## W₃Sn (space group Pm3̄n)
r²SCAN results
cell volume V: 134.0 Å³
number of atoms in the cell: 8
volume per atom: 16.75 Å³

## Ba₂IrCuGa₄ (space group Amm2)
r²SCAN results
cell volume V: 369.0 Å³
number of atoms in the cell: 16

## NaTiO2F (space group Pna21)
r²SCAN results
volume of the conventional unit cell (Z = 4): 222.8 Å³
volume per atom: 11.14 Å³

## SrCa3O12 (space group C2)
SevenNet-l3i5 (machine-learned potential) results
cell volume V: 432.7 Å³
number of atoms in the cell: 32